{"formula": "amorphous SiO₂/largely crystalline HfO₂ with a mixed oxide layer of 75% Al and 25% B", "xc": "r2SCAN", "remark": "a learned potential made the glass", "threshold-voltage change (ΔVTH) [V]": 0.130, "increase in stack thickness [angstrom]": 1.997, "formation energy per cation from the crystalline oxide [eV]": 0.375}